First-principles data

Crystal & Symmetry & Theory & Result \\
\hline
K3Ru2Cl9 & R3 & r2SCAN+U & unit cell volume (hexagonal axes) 1065 Å³; number of formula units Z 3 \\
Ca2AsI & R-3m & DFT (LDA) & unit cell volume (hexagonal axes) 342.9 Å³; number of formula units Z 3 \\
wurtzite CdSe & - & DFT (LDA) & unit cell volume 110.2 Å³; number of atoms in the cell 4; volume per atom 27.55 Å³ \\
Mg3N2 & P6_3/mmc & DFT-HSE06 & unit cell volume 124.6 Å³; number of atoms in the cell 10 \\
Hf3GeO8 & I-42m & DFT-r2SCAN & cell volume V (Z = 2) 259.4 Å³; volume per atom 10.81 Å³ \\
LaNiO2(O2) & P-1 & DFT-r2SCAN & volume of the unit cell 76.80 Å³; number of atoms in the cell 6; volume per atom 12.80 Å³ \\
Pb4SSe3 & C2/m & MACE-MPA-0 (machine-learned potential) & volume of the unit cell 471.5 Å³; number of formula units Z 2 \\
zinc-blende GaSb & F-43m & r2SCAN+rVV10 & volume of the unit cell 227.4 Å³; number of formula units Z 4; volume per atom 28.42 Å³ \\
GeBiSbTe4 & R-3m & r2SCAN+rVV10 & unit cell volume (hexagonal axes, 42 atoms) 1335 Å³ \\
In2SeS2 & P-3m1 & r2SCAN+rVV10 & conventional cell volume (10 atoms) 254.8 Å³; volume per atom 25.48 Å³ \\
Ba5Mg & C2/m & PET-OMat-S (machine-learned potential) & volume of the conventional unit cell (12 atoms) 680.4 Å³ \\
SrPbZr2O6 & Pmm2 & MACE-MPA-0 (machine-learned potential) & unit cell volume (Z = 1) 150.6 Å³ \\
CsLaY2F10 & I4/mmm & r2SCAN+rVV10 & volume of the conventional unit cell (Z = 4) 834.4 Å³ \\
Th2ScGa2 & P4/mbm & DFT-r2SCAN & cell volume V 254.1 Å³; number of formula units Z 2 \\
Y2Si5 & C2/m & DFT-r2SCAN & volume of the unit cell 586.9 Å³; number of atoms in the cell 28; volume per atom 20.96 Å³ \\
GaAlN2 & R3m & PET-OMat-S (machine-learned potential) & cell volume V (hexagonal axes) 134.3 Å³; number of formula units Z 3 \\